[hybrid DFT (HSE06)] CdZnS2 (Pna21): unit-cell volume = 361.0 Å³, number of formula units Z = 4
[DFT (r2SCAN)] KGaAsH (P3m1): unit-cell volume (4 atoms) = 84.80 Å³